With DFT-r2SCAN, we obtain for NiRu4Ga5 [P4/mmm] a bare plasma frequency ω_pl of 5.65 eV, a Fermi-surface rms average of v_F of 4.57 ×10⁵ m/s, a product of electrical resistivity ρ and carrier mean free path λ of 8.76 ×10⁻¹⁶ Ω m², a ħω_p,min of 4.31 eV, a maximum plasma frequency of 6.21 eV and a figure of merit ρλ along the optimal transport axis of 6.96 ×10⁻¹⁶ Ω m².

Calculations on GaAg₂ZnLa₄ [R3m] (ordered R3m structure with 25% unlike-atom pairs) with DFT-r2SCAN yield a volume per atom of 27.2 Å^3/atom.

With LAK, we obtain for ordered Ta₀.₇₅Nb₀.₂₅Al₃ [Im3̄m] (remark: doubtful: it includes the strain energy of another functional's geometry) a heat of formation of -0.23 eV/atom.

Calculations on GaCuLaMg [F4̄3m] with PET-MAD-S 1.6 (machine-learned potential) yield a heat of formation of -0.35 eV/atom.